Simulation summary

Zr2AuZn (space group P4/mmm); HSE12s; conventional cell volume 76.98 Å³; number of atoms in the cell 4; volume per atom 19.24 Å³
ZrTiN2 (space group I41/amd); DFT-r2SCAN; cell volume 173.9 Å³; number of formula units Z 4
trigonal TiNbMn4 intermetallic (space group #164); DFT-PBEsol; conventional cell volume (Z = 2) 149.4 Å³
ilmenite-type lithium niobate; PET-OMat-S (machine-learned potential); unit cell volume (hexagonal axes) 348.6 Å³; number of formula units Z 6; volume per atom 11.62 Å³
K3Eu(PO4)2 (space group P21/m); DFT-r2SCAN; volume of the unit cell (Z = 2) 397.0 Å³
tetragonal TaTiNb2Cu4 intermetallic (space group #99); DFT-r2SCAN; unit cell volume (Z = 1) 118.8 Å³; volume per atom 14.85 Å³
tetragonal CuAlTe2 (copper aluminum ditelluride) (space group #115); HSE06+D3; cell volume V 105.0 Å³; number of atoms in the cell 4; volume per atom 26.25 Å³
cubic Rb2CoF6 (rubidium cobalt fluoride) (space group #225); DFT-r2SCAN; unit cell volume (Z = 4) 610.8 Å³